Cs<sub>2</sub>Se<sub>4</sub>Si in C2/m; r2SCAN+rVV10; vibrational free energy at 50 K 24 meV/atom; vibrational free energy at 100 K 16 meV/atom; vibrational free energy at 200 K -13 meV/atom; vibrational free energy at 298 K -54 meV/atom; vibrational free energy at 600 K -220 meV/atom; vibrational free energy at 1000 K -501 meV/atom